monoclinic HfMoRu2P2 [P21/m, #11], (101) slab by PET-MAD, on structures that it relaxed and DFT didn't (remark: on (101), nearest to Hf and Ru) => MLIP activation barrier E_a for N2 dissociation from the gas phase at MLIP-optimized geometries 0.43 eV, energy barrier for N2(ads) dissociation from a machine learning force field (MLFF), with structures optimised by the same model 1.80 eV, transition-state energy for N2 dissociation (MLIP energies and geometries) 0.43 eV, dissociative adsorption energy of N2 with fragments on neighboring sites, relaxed and evaluated with a machine-learned potential -1.01 eV